DFT results

When ZrNiAs2 [P4/nmm] is calculated with r2SCAN, the bare intraband plasma frequency ħω_p is 4.34 eV, the lowest principal unscreened plasma frequency is 2.75 eV, the ħω of the lowest plasmon is 19.31 eV, the LSPR quality factor −ε′/ε″ (λ = 633 nm) is 0.12, the α_s (opaque sample) is 38 % and the luminous transmittance of a 10 nm thick film is 20 %.

We ran r2SCAN on LaAu5Ga2Sn [P4/mmm] and found that its bare intraband plasma frequency ħω_p is 5.34 eV, its lowest principal unscreened plasma frequency is 4.86 eV, its ħω of the lowest plasmon is 11.43 eV, its LSPR quality factor −ε′/ε″ (λ = 633 nm) is 0.14, its α_s (opaque sample) is 36 % and its luminous transmittance of a 10 nm thick film is 24 %.